First-principles data

compound, space group, functional, result
Cu6Hg3Sb4S12, R3, r2SCAN, volume of the conventional unit cell (hexagonal axes) 1632 Å³; number of formula units Z 3
rhombohedral Ti2NiFeO6, "R3, #146", PBE, volume of the conventional unit cell (hexagonal axes) 312.2 Å³; number of formula units Z 3
monoclinic CdPb3S4, "C2/m, #12", r2SCAN+rVV10, volume of the conventional unit cell (16 atoms) 393.9 Å³; volume per atom 24.62 Å³
tetragonal NpSbS, "P4/nmm, #129", HSE06, volume of the conventional unit cell (6 atoms) 147.6 Å³